| compound | symmetry | functional | result |
|---|---|---|---|
| C4H14Al2N2O10P2 | P2_1/c | r2SCAN+rVV10 shifted to the HSE06 gap | photon energy hν at the 1 per micron onset of direct absorption 7.82 eV; calculated absorption onset relative to the band gap 0.67 eV; photon energy hν at the 10 per micron onset of direct absorption 8.81 eV; coefficient of direct absorption for 589 nm light 0.00 per μm; ideal solar cell efficiency for a 0.5 μm thick absorber with direct absorption only 0.0 % |
| silver cadmium tin bromide Ag2CdSnBr6 | R3 | r2SCAN+rVV10 | E(VB) − E(VB−1) 0.33 eV |